Within DFT-PBEsol, Li2CuAl2 (#141) is found to have a unit cell volume of 314.0 Å³ and a number of atoms in the cell of 20.

Au3Fe (C2/m) was studied in EAM (force field), where its conventional cell volume equals 124.0 Å³ and its number of formula units Z equals 2.